Simulation summary

According to DFT (LDA), a (11-20)-oriented surface of Al2 Cu4 Ni1 (R3m, no. 160) (4.0 Å thick film) has a workfunction of 4.4 eV.